First-principles data

orthorhombic Al4IrNiSr2 (space group Amm2) by r2SCAN meta-GGA -> states at the Fermi level 0.48 per eV per atom
Ca$_2$Cu$_3$Zn$_4$Al (space group P$\bar{4}$m2, No. 115) by r2SCAN meta-GGA -> volume 17.7 Å³ per atom